Computed values

DFT-LDA run on monoclinic FeCo₂Ni₃ in P2/m, monoclinic, (001) in-plane biaxial strain of +0.5% finished: longest Co–X distance (X = first-shell neighbor) = 2.462 Å, out-of-plane strain ε_⊥ for the (001) orientation = -0.281 %
r2SCAN meta-GGA run on CoNi3Ge2Si2 in Pm, +1% uniaxial strain along [001] finished: longest Co–X distance (X = first-shell neighbor) = 2.841 Å